DFT results

1. LuScZnIn (space group I4/mmm): rev-vdW-DF2 average DOS within approximately ±0.4 eV of the Fermi level 0.675 states/eV per atom
2. tetragonal AcZn2VN4 (space group I-42m, #121), -2% [001] uniaxial strain: PBEsol lowest zone-center optical phonon frequency (negative if imaginary) 133.6 cm^-1, one-third of the trace of the high-frequency dielectric tensor 9.466, long-wavelength index of refraction (isotropic average) 3.077
3. rhombohedral KNa2BiBr6 (space group R3, #146): LDA ΘD (elastic) 115.9 K
4. monoclinic C6H2Cl2O4 (space group P21/c, #14), -2% equibiaxial strain in (001): rVV10 mh* (harmonic average over directions) 2.750 m_0, ΔE vs. the undeformed cell 1.106 meV per atom, average in-plane stress (tensile positive) -0.779 GPa